First-principles data

crystal	symmetry	method	ΔHf [eV atom⁻¹]
FeVO3	R-3, #148	r²SCAN+rVV10	-2.2
ThRh3B	Pm-3m, #221	DFT-r2SCAN	-0.9